First-principles data

r2SCAN run on silver tungstate (P1, triclinic) finished: volume of the unit cell = 209.0 Å³, number of atoms in the cell = 14, volume per atom = 14.93 Å³
PBEsol run on Ga2SrB2N (I4/mmm, tetragonal) finished: unit-cell volume (Z = 2) = 159.0 Å³
r2SCAN run on lanthanum dioxymonocyanamide (Cmce, orthorhombic) finished: cell volume (Z = 4) = 414.4 Å³
r2SCAN run on Ni23Li2O24 (P2/m, monoclinic) finished: unit-cell volume = 438.1 Å³, number of formula units Z = 1